{"formula": "tetragonal Fe4CoGa5", "sg": "P4/mmm, #123", "xc": "LDA (VWN)", "magnetic moment [Bohr magnetons per atom]": 0.23}
{"formula": "orthorhombic YAuAl2", "sg": "Cmcm, #63", "xc": "r2SCAN meta-GGA", "volume per atom [Å³ per atom]": 19.3}
{"formula": "IrPdZnIn", "sg": "F-43m", "xc": "r2SCAN meta-GGA", "ΔH_f [eV atom⁻¹]": -0.36}
{"formula": "rhombohedral CrSeS", "sg": "R3m, #160", "xc": "r2SCAN+rVV10", "Cr 3d projected DOS at the Fermi level (states/eV per Cr atom)": 0.61, "Se 4p projected DOS at the Fermi level (states/eV per Se atom)": 0.54, "S 3p projected DOS at the Fermi level (states/eV per S atom)": 0.37}